DFT results

Within PET-OMat-S (machine-learned potential), CaWO4 in #88 is found to have a unit-cell volume of 325.6 Å³ and a number of formula units Z of 4.

Within r2SCAN+U, Pb2Ti3O8 in #12 is found to have a conventional cell volume of 363.0 Å³ and a number of atoms in the cell of 26.

NaAgCl2 in R-3m was studied in r2SCAN, where its unit cell volume (hexagonal axes, 12 atoms) equals 260.6 Å³.

Within rev-vdW-DF2, AgNCO in #8 is found to have a cell volume V of 457.7 Å³ and a number of atoms in the cell of 32.

Within HSE06, TiW2RuN2 in #44 is found to have a unit cell volume (Z = 2) of 139.7 Å³ and a volume per atom of 11.64 Å³.

Ca6Ta7N14 in #148 was studied in r2SCAN, where its cell volume (hexagonal axes, Z = 3) equals 1000 Å³.

Ni2B in #225 was studied in r2SCAN, where its unit cell volume (12 atoms) equals 111.7 Å³.

Within r2SCAN+rVV10, LaRhBN in #129 is found to have a volume of the conventional unit cell (8 atoms) of 111.6 Å³.

Within r2SCAN+D3(BJ), HfZrMo2O10 in #2 is found to have a volume of the conventional unit cell of 217.9 Å³, a number of formula units Z of 1 and a volume per atom of 15.57 Å³.

inverse Heusler Mn2CoSi in F-43m was studied in r2SCAN, where its unit cell volume (Z = 4) equals 179.2 Å³.

CdGeAs2 in #38 was studied in PBE, where its volume of the unit cell (Z = 8) equals 859.4 Å³.

Co3NiGe2 in Pm was studied in MACE-MPA-0 (machine-learned potential), where its volume of the unit cell equals 139.5 Å³, its number of formula units Z equals 2 and its volume per atom equals 11.62 Å³.

ilmenite-type CaSnO3 was studied in MACE-MPA-0+D3(BJ) (machine-learned potential), where its conventional cell volume (hexagonal axes, Z = 6) equals 406.7 Å³.

Within r2SCAN+rVV10, Cs3La3ZrSe8 in #166 is found to have a unit-cell volume (hexagonal axes) of 1632 Å³, a number of formula units Z of 3 and a volume per atom of 36.27 Å³.

Within r2SCAN, Nd3Pt7Sb4 in #12 is found to have a cell volume V of 585.8 Å³ and a number of formula units Z of 2.

Na2ZnSnS4 in #121 was studied in PBEsol, where its conventional cell volume (16 atoms) equals 392.0 Å³.